Ag8InGa2 in C2/m
functional: r2SCAN
elastic stiffness C11: 125 GPa
elastic stiffness C12: 86.7 GPa
elastic stiffness C13: 65.7 GPa
elastic stiffness C22: 111 GPa
elastic stiffness C23: 88.1 GPa
elastic stiffness C33: 134 GPa

MgGa2Te4 in I-4
functional: r2SCAN + spin-orbit coupling
Seebeck coefficient S (undoped, DOS scattering, 900 K): -312 uV/K

LaRuC2 in Amm2
functional: r2SCAN
occupation n_2p per C atom: 3.1
C 2p-band center vs. EF (occupied states): -5.08 eV

Ba2CuPO in P2_1/m
functional: r2SCAN
calculated volume deformation potential of the minimum direct band gap: 1.37 eV
B: 53.3 GPa